| Crystal | Symmetry | Theory | Remark | Result |
|---|---|---|---|---|
| Te5 Zr1 | #8 | r²SCAN | signs depend on the cell's orientation | second-order nonlinear coefficient d11 986 pm/V; second-order nonlinear coefficient d31 115 pm/V; second-order nonlinear coefficient d32 -80.3 pm/V; second-order nonlinear coefficient d13 55.0 pm/V; second-order nonlinear coefficient d33 -5.51 pm/V; second-order nonlinear coefficient d12 4.69 pm/V |
| Ga1 In1 Te4 Zn1 | #82 | r²SCAN | signs depend on the cell's orientation | second-order nonlinear coefficient d14 101 pm/V; second-order nonlinear coefficient d31 -14.1 pm/V |
| Cs3 F3 H12 N4 | #220 | r²SCAN | signs depend on the cell's orientation | second-order nonlinear coefficient d14 0.36 pm/V |
| ordered MgSe0.5S0.5 | #115 | r²SCAN | signs depend on the cell's orientation | second-order nonlinear coefficient d31 2.29 pm/V |
| C5H9N2O8Tb | C2221 | r²SCAN | signs depend on the cell's orientation | second-order nonlinear coefficient d14 -0.29 pm/V |
| O2 S1 Se1 Sr2 Zn2 | #156 | r²SCAN | signs depend on the cell's orientation | second-order nonlinear coefficient d33 4.46 pm/V; second-order nonlinear coefficient d22 0.74 pm/V; second-order nonlinear coefficient d31 0.62 pm/V |
| C5H9DyN2O8 | #20 | r²SCAN | signs depend on the cell's orientation | second-order nonlinear coefficient d14 -0.29 pm/V |
| As4 Cd1 Ga4 S1 | #160 | r²SCAN | signs depend on the cell's orientation | second-order nonlinear coefficient d33 98.0 pm/V; second-order nonlinear coefficient d22 -85.3 pm/V; second-order nonlinear coefficient d31 -54.6 pm/V |
| Au2 Ca1 F12 | #115 | r²SCAN | signs depend on the cell's orientation | second-order nonlinear coefficient d31 -0.45 pm/V |
| Ba1 Nb1 O6 V1 | #143 | r²SCAN | signs depend on the cell's orientation | second-order nonlinear coefficient d11 4.71 pm/V; second-order nonlinear coefficient d22 -3.57 pm/V; second-order nonlinear coefficient d33 2.77 pm/V; second-order nonlinear coefficient d31 -2.60 pm/V |
| SrCaSn2O6 | Pmn21 | r²SCAN | signs depend on the cell's orientation | second-order nonlinear coefficient d33 0.85 pm/V; second-order nonlinear coefficient d32 -0.11 pm/V; second-order nonlinear coefficient d31 -0.08 pm/V |
| CaH4C4O6 | C2221 | r²SCAN | signs depend on the cell's orientation | second-order nonlinear coefficient d14 -0.68 pm/V |